First-principles data

Task: estimate the hybrid DFT (HSE06) result for Mg on Cu's site in La3CuGeSe7 (P63) (remark: further charges may be stable).
Answer: E(+/0) - E_VBM 2.11 eV and E_CBM - E(+/0) 0.03 eV

Task: estimate the DFT (r2SCAN) result for VFeSi2 (Immm).
Answer: E_form -0.38 eV/atom

Q: What does HISS give for BaAlGaPo4 (I222)?
A: The lowest Γ-point phonon frequency excluding acoustic modes (imaginary reported as negative) is 22.56 1/cm.

Task: estimate the HSE06 + SOC result for n-type carriers in BaTiOF4 (Pbcm).
Answer: thermopower at 900 K for a doping level of 1e+18 cm⁻³ -789 μV K⁻¹, thermopower at 900 K for a doping level of 1e+19 cm⁻³ -591 μV K⁻¹, thermopower at 900 K for a doping level of 1e+20 cm⁻³ -392 μV K⁻¹ and thermopower at 900 K for a doping level of 1e+21 cm⁻³ -187 μV K⁻¹

Q: What does r2SCAN+rVV10 give for Sc3InN(100) (Pm-3m) grown on BaNbO3(100) (Pm-3m)?
A: The separation work is 2.44 J/m², the shortest nearest-neighbor distance across the interface is 2.14 angstrom and the ΔΦ (film relative to the substrate) is 1.01 eV.

Q: What does r2SCAN+rVV10 give for Ni2GaTe3 (P-3m1)?
A: The occupied Te 5s band centre relative to EF is -11.85 eV, the 5p orbital population per Te atom (occupied states) is 4.1 and the occupied Te 5p band centre relative to EF is -3.71 eV.

Task: estimate the DFT (r2SCAN) result for Hf4AgAu (P4/mmm).
Answer: imaginary part of the interband dielectric function at 0.5 eV 30, imaginary part of the interband dielectric function at 0.75 eV 38, imaginary part of the interband dielectric function at 1 eV 36, imaginary part of the interband dielectric function at 1.25 eV 25, imaginary part of the interband dielectric function at 1.5 eV 26 and imaginary part of the interband dielectric function at 2 eV 18

Q: What does DFT (r2SCAN) give for Ti2Al2C3O (P-3m1)?
A: The total magnetic moment per atom is 0.00 μB/atom.

Q: What does r2SCAN+rVV10 give for a film of Nb(110) on HfN(110)?
A: The ideal work of separation (W_sep) is 3.80 J/m², the effective work of adhesion min(W_sep, 2γ_metal) is 3.80 J/m², the angle of contact is 57.7 ° and the interface distance d_int is 1.99 angstrom.

Q: What does r2SCAN+rVV10 give for ordered ZrSe1.5S0.5 (Pmn21) (calculated at 600 K)?
A: The lattice thermal conductivity along the a axis within a single 100 nm grain is 3.2 W/(m K), the b-axis lattice thermal conductivity of a single 100 nm grain is 2.9 W/(m K) and the lattice contribution to the thermal conductivity along c within one grain of size 100 nm is 0.55 W/(m K).

Q: What does DFT (r2SCAN) give for CaYCu4 (F-43m)?
A: The crystallographic density Dx is 6.278 g/cm^3, the mean nearest-neighbour (NN) spacing is 2.760 angstrom, the a-axis lattice constant is 7.401 angstrom and the average of the 16 shortest interatomic distances from the Ca site is 3.102 angstrom.

Task: estimate the DFT (r2SCAN) result for Sr6SnO8 (Fm-3m) (element: O).
Answer: average screening-induced shift of the oxygen 1s level 1.62 eV

Q: What does r2SCAN+U give for weberite-type Ag2NiAlF7?
A: The ∂Eg/∂p is -19.1 meV/GPa, the calculated change in band gap per unit volumetric strain is 1.72 eV, the calculated derivative of the smallest direct gap with respect to ln V is 1.60 eV, the relative change in magnetic moment per unit volumetric strain, (dM/M)/(dV/V) is -0.01 and the bulk modulus of elasticity is 90.0 GPa.

Task: estimate the r2SCAN+rVV10 result for Ba2Au (C2/m).
Answer: cohesion energy 3.27 eV/atom and crystallographic density Dx 6.02 g/cm^3

Task: estimate the DD-RSH-CAM result for K on Ba's site in Ba2SrWO6 (C2/m) (remark: further charges may be stable).
Answer: E(+/−) - E_VBM 1.95 eV and E_CBM - E(+/−) 3.66 eV

Q: What does DFT (PBEsol) give for CeFe2Zn3 (P6/mmm) (remark: doubtful)?
A: The crystallographic density Dx is 8.162 g/cm^3, the mean nearest-neighbour (NN) spacing is 2.579 angstrom, the a-axis lattice constant is 4.983 angstrom, the lattice parameter c is 4.238 angstrom and the average of the 8 shortest interatomic distances from the Zn site is 2.526 angstrom.

Q: What does r2SCAN+rVV10 give for RuOBrCl (Imm2)?
A: The calculated minimum direct band gap is 0.82 eV.

Q: What does DFT (r2SCAN) give for LaIn (Cmcm)?
A: The 5d orbital population per La atom (occupied states) is 2.2, the occupied La 5d band centre relative to EF is -1.58 eV, the 4f orbital population per La atom (occupied states) is 0.1, the occupied La 4f band centre relative to EF is -1.02 eV, the 5s orbital population per In atom (occupied states) is 1.1 and the occupied In 5s band centre relative to EF is -5.52 eV.

Q: What does DFT (r2SCAN) give for MgZn2Al3 (Immm)?
A: The real permittivity ε′ at 633 nm is -17 and the imaginary part of the dielectric function at 633 nm is 48.

Task: estimate the MACE-MPA-0 (machine-learned potential) result for TiCr4Mo2 (R-3m).
Answer: E_form 0.01 eV/atom

Q: What does DFT (r2SCAN) give for Ru2CuZn9 (P4/mmm)?
A: The elastic modulus c13 is 113 GPa, the elastic modulus c33 is 171 GPa, the elastic modulus c44 is 82.1 GPa and the elastic modulus c66 is 99.9 GPa.

Task: estimate the PET-MAD-S 1.6 (machine-learned potential) result for ordered Cd0.25Hg0.75Se0.5S0.5 (Cmm2).
Answer: polycrystalline shear modulus in the Voigt-Reuss-Hill approximation 13.37 GPa, aggregate Young's modulus Y (VRH) 36.86 GPa, Γ-point frequency of the computational cell's topmost phonon branch 253.9 1/cm, alloy formation enthalpy from the P-43m parent compounds CdHg3Se4 and CdHg3S4 5.208 meV/atom, Poisson's ratio (Hill) 0.379 and polycrystalline longitudinal sound velocity 3.123 km/s

Q: What does r2SCAN+rVV10 give for Fm-3m Pt(100) on P43212 ZnP2(001)?
A: The shortest nearest-neighbor distance across the interface is 2.20 angstrom and the interface dipole potential is 1.59 eV.

Task: estimate the DFT (r2SCAN) result for Ba2Pt2Zn (Immm).
Answer: 5p orbital population per Ba atom (occupied states) 6.0, occupied Ba 5p band centre relative to EF -13.99 eV, 5d orbital population per Pt atom (occupied states) 9.4, occupied Pt 5d band centre relative to EF -3.03 eV, 3d orbital population per Zn atom (occupied states) 10 and occupied Zn 3d band centre relative to EF -7.47 eV

Task: estimate the r2SCAN+rVV10 result for C12H12N2O5 (P-1).
Answer: me*[100] 3.2 m₀, electron effective mass at 10° from [01−1] 21 m₀ and electron effective mass at 17° from [1−1−1] 35 m₀

Q: What does r2SCAN+rVV10 with HSE06 band edges give for TeO2(101) (P41212) covered by PbS(100) (Fm-3m)?
A: The valence band offset (film relative to the substrate) is 2.79 eV.

Q: What does DFT (PBEsol) give for ordered Ga0.5Al0.5As0.75Sb0.25 (Amm2)?
A: The lowest Γ-point phonon frequency excluding acoustic modes (imaginary reported as negative) is 45.21 1/cm, the isotropic average of the lattice thermal conductivity tensor at 300 K is 23.96 W/(m K) and the isotropic average of the lattice thermal conductivity tensor at 300 K in the absence of isotopic disorder is 24.34 W/(m K).

Q: What does hybrid DFT (HSE06) give for AuPbSb (P63mc)?
A: The calculated energy gap is 0.00 eV.

Q: What does HSE06 + SOC give for hole-type charge carriers in CsAgBr2 (Cmcm)?
A: The thermopower at 900 K for a doping level of 1e+18 cm⁻³ is 749 μV K⁻¹, the thermopower at 900 K for a doping level of 1e+19 cm⁻³ is 550 μV K⁻¹, the thermopower at 900 K for a doping level of 1e+20 cm⁻³ is 352 μV K⁻¹ and the thermopower at 900 K for a doping level of 1e+21 cm⁻³ is 154 μV K⁻¹.

Q: What does DFT (r2SCAN) give for GdTa3O9 (Pnma)?
A: The elastic modulus c44 is 78.7 GPa, the elastic modulus c55 is 109 GPa and the elastic modulus c66 is 97.6 GPa.

Q: What does r2SCAN+U give for BaAg2MnV2O8 (P-3)?
A: The 3d orbital population per V atom (occupied states) is 3.0, the centre of gravity of the occupied V 3d states with respect to the top of the valence band is -4.32 eV, the 2p orbital population per O atom (occupied states) is 5.0 and the centre of gravity of the occupied O 2p states with respect to the top of the valence band is -3.52 eV.

Q: What does DFT (r2SCAN) give for RuNiGaMg (Pmmm)?
A: The crystallographic density Dx is 7.906 g/cm^3, the mean nearest-neighbour (NN) spacing is 2.570 angstrom, the a-axis lattice constant is 3.161 angstrom, the lattice parameter b is 4.053 angstrom, the lattice parameter c is 4.160 angstrom and the average of the 8 shortest interatomic distances from the Mg site is 2.591 angstrom.